Computed values

crystal, symmetry, method, result
YGa₂, P6/mmm, DFT (LDA), unit cell volume (3 atoms) 58.56 Å³
WIrB, Pnma, DFT-PBE, unit cell volume 146.6 Å³; number of formula units Z 4